Calculated properties

Calculations on Bi₂TeS₂ [R3m] with r2SCAN shifted to the HSE06 gap with spin–orbit coupling yield a calculated offset of the absorption onset above the band gap of 0.07 eV, a lowest photon energy with direct absorption coefficient α_dir ≥ 10 μm⁻¹ of 1.30 eV, an α at 589 nm (direct transitions only) of 45 per μm and an ideal solar cell efficiency η (thickness L = 0.5 μm, direct absorption) of 9.7 %.

Calculations on ZnIn2Se4 [R3m] with r2SCAN+rVV10 shifted to the HSE06 gap yield a calculated offset of the absorption onset above the band gap of 0.08 eV, a lowest photon energy with direct absorption coefficient α_dir ≥ 10 μm⁻¹ of 2.14 eV, an α at 589 nm (direct transitions only) of 8.9 per μm and an ideal solar cell efficiency η (thickness L = 0.5 μm, direct absorption) of 20.5 %.